Computed values

When CaMn2Fe14O24 in Cm is calculated with r2SCAN+U, the unit-cell volume is 930.7 Å³ and the number of atoms in the cell is 82. When AsSb₂Se₂ in #166 is calculated with r2SCAN+D4, the unit cell volume (hexagonal axes) is 383.4 Å³ and the number of atoms in the cell is 15. When I₄SW in #2 is calculated with rev-vdW-DF2, the cell volume (12 atoms) is 403.0 Å³ and the volume per atom is 33.59 Å³. We ran r2SCAN on AuSmSn in #186 and found that its unit cell volume is 145.9 Å³ and its number of atoms in the cell is 6. We ran r2SCAN0 on Li3Al2GaS6 in Cm and found that its conventional cell volume is 413.2 Å³ and its number of formula units Z is 2. When N₂OTi₂ in #36 is calculated with PET-OMat-S (machine-learned potential), the conventional cell volume (Z = 4) is 331.1 Å³. We ran PET-OMat-S (machine-learned potential) on Y4ZnPdAu2Al8 in Cm and found that its volume of the unit cell (32 atoms) is 619.3 Å³. We ran PBE+D4 on AgMg in #166 and found that its cell volume (hexagonal axes) is 109.2 Å³ and its number of atoms in the cell is 6.